Formula & Symmetry & Theory & Remark & Result \\
\hline
Ca1 Sr2 Zn1 & P4mm, no. 99 & DFT-r2SCAN & - & unit cell volume (Z = 1) 155.4 Å³; volume per atom 38.84 Å³ \\
Co16 Si7 Zr6 & Fm-3m, no. 225 & DFT-PBE & - & unit-cell volume (Z = 4) 1476 Å³ \\
Cd2 La2 N1 Sb2 & I4/mmm, no. 139 & DFT-PBEsol & - & unit cell volume (14 atoms) 348.9 Å³; volume per atom 24.92 Å³ \\
Al3 Co2 Nb1 & P4/mmm, no. 123 & SevenNet-0 (machine-learned potential) & - & conventional cell volume 80.66 Å³; number of atoms in the cell 6; volume per atom 13.44 Å³ \\
Cd4 Se1 Te3 & P-43m, no. 215 & DFT-PBEsol & - & cell volume V 261.2 Å³; number of formula units Z 1 \\
AcTeI & P4/nmm & r2SCAN+rVV10 & - & unit cell volume 221.0 Å³; number of atoms in the cell 6 \\
Hg2Cl & I4/mmm & r2SCAN+D3 & - & volume of the conventional unit cell 325.1 Å³; number of formula units Z 4; volume per atom 27.09 Å³ \\
Cu1 O1 Pt2 Ti3 & Fd-3m, no. 227 & DFT-PBEsol & - & unit-cell volume (112 atoms) 1476 Å³ \\
AuGaSeTe & R3m & HSE06+D3(BJ) & doubtful: it relaxed to a cell whose proportions differ from the given one's by over 8% & cell volume (hexagonal axes, 24 atoms) 569.5 Å³ \\
C15 HfZn2 & Fd-3m & revTPSS & - & cell volume 377.0 Å³; number of atoms in the cell 24; volume per atom 15.71 Å³ \\
CaMgP8 & C2221 & r2SCAN+rVV10 & - & unit cell volume 847.2 Å³; number of formula units Z 4; volume per atom 21.18 Å³ \\
CuLi2Sb & Fm-3m & SCAN & - & unit cell volume 245.7 Å³; number of atoms in the cell 16 \\
Al2 C2 Hf5 Zr1 & Amm2, no. 38 & DFT-PBEsol & - & conventional cell volume 341.8 Å³; number of formula units Z 2 \\
BiRuO3 & P4mm & DFT-PBEsol & - & volume of the unit cell 62.80 Å³; number of atoms in the cell 5 \\
MgBi2F8 & C2/m & SevenNet-l3i5 (machine-learned potential) & - & cell volume V 322.1 Å³; number of formula units Z 2; volume per atom 14.64 Å³ \\
As4 Cu1 Zr2 & P-4m2, no. 115 & DFT-r2SCAN & - & conventional cell volume (7 atoms) 129.8 Å³ \\
Co2 Ga1 Li1 O4 & I-42m, no. 121 & DFT-r2SCAN & not the ground state & conventional cell volume 180.2 Å³; number of formula units Z 2; volume per atom 11.26 Å³ \\
As1 Ga2 Rh5 & Pbam, no. 55 & DFT-r2SCAN & - & cell volume 223.0 Å³; number of formula units Z 2; volume per atom 13.94 Å³ \\
Cd1 La2 Zn1 & Pmm2, no. 25 & DFT-PBEsol & - & unit cell volume 104.0 Å³; number of atoms in the cell 4 \\
Cr1 O2 & Pnma, no. 62 & DFT-r2SCAN & - & unit cell volume (Z = 4) 124.0 Å³ \\
Cd1 Mg3 Te4 & Pmm2, no. 25 & SevenNet-0 (machine-learned potential) & - & cell volume 279.3 Å³; number of formula units Z 1 \\
Na2POF5 & Imm2 & DFT-r2SCAN & - & cell volume 260.7 Å³; number of atoms in the cell 18; volume per atom 14.48 Å³ \\
Na2 O1 & P-3m1, no. 164 & DFT-PBEsol & - & volume of the unit cell 56.14 Å³; number of atoms in the cell 3 \\
In2AlGaP2Sb2 & Cm & DFT-r2SCAN & - & unit cell volume 434.7 Å³; number of formula units Z 2 \\